DFT results

* Nd3Si2S8Br (C2/c): HSE electronic permittivity 5.44, refractive index 2.33, birefringence 0.064, reflectance below the gap 0.160, electronic polarisability 47.1 Å³ per formula unit
* C3F4 (Pbcn): r2SCAN+rVV10 hole mass (along c) 2.5 m_e, hole mass (along b) 8.0 m_e
* Al<sub>8</sub>CoFe<sub>2</sub> (C2/m): r²SCAN mean Bader basin volume (Fe) 25.2 Å³, mean Bader basin volume (Co) 29.9 Å³, mean Bader basin volume (Al) 9.6 Å³
* amorphous Ge42Sb27Te31: r2SCAN with HSE06's shift (remark: a learned potential made the glass) refractive index at 1550 nm 5.246
* ZnCdMgTe<sub>3</sub>, (010) surface slab, approximately 9 Å thick, indexed in the ordered unit cell, with S on the outermost Te sites: GGA-PBEsol electron affinity 4.19 eV
* Ti6FeZn (I4/mmm): r²SCAN resistivity times mean free path along worst axis 21.6 ×10⁻¹⁶ Ω m², spin polarisation of current 8 %
* ZrTa2N4 (Cmcm): r²SCAN density 10.8 g/cm³
* GaZnAu<sub>2</sub>La (I-4m2), in the unit cell of SrAu<sub>2</sub>ZnGa: GGA-PBEsol resistivity times mean free path, ρλ (along c) 19.87 10⁻¹⁶ Ω m²
* Co3B7O13I (R3c): r2SCAN+U bulk over shear modulus 1.56, longitudinal sound speed 8.15 km/s, transverse sound speed 4.79 km/s, mean sound speed 5.31 km/s, Debye temperature 749 K, minimum lattice thermal conductivity 2.2 W/(m K)
* AlRbP (C2/m), uniaxial [010] strain of +1.6%, laterally clamped: GGA-PBEsol hole mass (harmonic mean over directions) 0.453 m_e, energy relative to the unstrained cell 1.274 meV/atom, uniaxial stress, positive in tension 1.107 GPa
* monolayer SnSe2 on NbC(100): r2SCAN+rVV10 with HSE06 band edges (remark: this method failed a lab check: a barrier's change between two contacts, against spectra) electron barrier -0.0651 eV, hole barrier 1.50 eV
* Sn<sub>6</sub>Ta<sub>6</sub>Zr (P6/mmm), recoil-free γ-ray resonance absorption by tin-119: r²SCAN mean isomer shift against CaSnO3 or SnO2 1.68 mm/s
* CdPb<sub>4</sub>S<sub>3</sub>Se<sub>2</sub> (I4mm), +2.25% equibiaxial strain in (110): MACE-MPA-0 (machine-learned potential) (remark: without LO-TO splitting) highest zone-center phonon frequency 218 cm⁻¹
* Ga<sub>2</sub>NiFe<sub>4</sub> (R-3m), -1.5% equibiaxial strain in (0001): GGA-PBEsol (remark: doubtful) energy relative to the unstrained cell 7.646 meV/atom
* C<sub>8</sub>N<sub>2</sub>F<sub>4</sub> (P2<sub>1</sub>2<sub>1</sub>2<sub>1</sub>): r2SCAN+rVV10 mean electron effective mass 4.20 electron masses
* Ba<sub>3</sub>As<sub>2</sub>P<sub>4</sub>O<sub>16</sub> (C2/c), thulium incorporated on the barium sublattice, 4e site (0, 0.03, 0.25): r2SCAN with HSE06 band edges (remark: 4f levels left out) transition level above valence band (-2/-3) 4.10 eV, transition level below conduction band (-2/-3) 2.06 eV